- Ca10O3Sb4 (I4/mmm, no. 139): DFT-r2SCAN unit cell volume (34 atoms) 800.0 Å³